r²SCAN predicts that Ba<sub>6</sub>Ge<sub>5</sub>N<sub>2</sub> (space group Pmmn) has a cell volume of 766.0 Å³, a number of atoms in the cell of 26 and a volume per atom of 29.46 Å³.
LDA gives 3R-tantalum carbosulfide a unit cell volume (hexagonal axes) of 224.0 Å³, a number of formula units Z of 3 and a volume per atom of 14.94 Å³.
r2SCAN+rVV10 predicts that BaSeS (space group C2/m) has a unit cell volume of 356.3 Å³ and a number of atoms in the cell of 12.
PET-OMAD-S (machine-learned potential) gives InAlN2 (space group Cm) a volume of the unit cell (16 atoms) of 205.1 Å³.
r²SCAN gives NiBaC (space group I4/mmm) a volume of the conventional unit cell of 513.4 Å³ and a number of formula units Z of 8.
GGA-PBEsol predicts that RbScO<sub>2</sub> (space group P6<sub>3</sub>/mmc) has a unit cell volume (Z = 2) of 130.4 Å³.
HSE predicts that CrB-type yttrium monosilicide (space group Cmcm) has a cell volume V of 172.2 Å³ and a number of atoms in the cell of 8.
HSE12 gives Zn<sub>2</sub>Cu<sub>2</sub>Ca (space group I4/mmm) a conventional cell volume (Z = 2) of 182.6 Å³ and a volume per atom of 18.26 Å³.
HSEsol predicts that AuIn18Sb5S36 (space group Pm) has a cell volume (Z = 1) of 1380 Å³.
GGA-PBEsol gives TiCs<sub>3</sub>F<sub>7</sub> (space group P4/mbm) a unit-cell volume (22 atoms) of 429.9 Å³ and a volume per atom of 19.54 Å³.
r²SCAN gives MoWCa<sub>6</sub>O<sub>12</sub> (space group R-3) a volume of the conventional unit cell (hexagonal axes) of 829.2 Å³ and a number of formula units Z of 3.
GGA-PBEsol predicts that Al<sub>4</sub>PAs<sub>2</sub>Sb (space group Pmm2) has a cell volume V of 189.6 Å³, a number of formula units Z of 1 and a volume per atom of 23.70 Å³.
r²SCAN gives TaNbSi (space group P-62m) a unit cell volume (Z = 3) of 147.0 Å³.
r2SCAN+rVV10 gives CoY<sub>4</sub>Te (space group Pnma) a cell volume (24 atoms) of 621.8 Å³.
MACE-MPA-0 (machine-learned potential) predicts that AgTiCo6C2 (space group P4/mmm) has a unit cell volume of 106.8 Å³ and a number of atoms in the cell of 10.
r²SCAN gives LaCm<sub>3</sub>O<sub>4</sub>Cl<sub>4</sub> (space group Amm2) a volume of the conventional unit cell (24 atoms) of 443.5 Å³.
HSE predicts that Zn<sub>2</sub>Ge<sub>2</sub>P<sub>3</sub>As (space group C2) has a conventional cell volume of 331.1 Å³, a number of formula units Z of 2 and a volume per atom of 20.69 Å³.
LDA gives Be<sub>2</sub>Ta<sub>3</sub> (space group P4/mbm) a cell volume V of 134.8 Å³, a number of atoms in the cell of 10 and a volume per atom of 13.48 Å³.
PET-OMAD-S (machine-learned potential) gives AgAu3In8 (space group Pm-3m) a unit cell volume of 280.1 Å³ and a number of formula units Z of 1.
BEEF-vdW gives ordered TiS<sub>1.5</sub>Te<sub>0.5</sub> (space group P3m1) a cell volume V (6 atoms) of 139.4 Å³.
r²SCAN predicts that SnK<sub>2</sub>O<sub>2</sub> (space group P2<sub>1</sub>2<sub>1</sub>2<sub>1</sub>) has a unit cell volume (Z = 4) of 435.0 Å³.
vdW-DF3-opt1 predicts that SrZnGa3 (space group Fmm2) has a conventional cell volume of 401.7 Å³ and a number of formula units Z of 4.
r²SCAN gives Cd<sub>4</sub>HgSeTe<sub>4</sub> (space group R3m) a unit cell volume (hexagonal axes) of 1019 Å³, a number of formula units Z of 3 and a volume per atom of 33.97 Å³.
SevenNet-0 (machine-learned potential) predicts that ordered Sc<sub>0.25</sub>In<sub>0.25</sub>Ga<sub>0.5</sub>N (space group P2/m) has a cell volume V (8 atoms) of 89.31 Å³.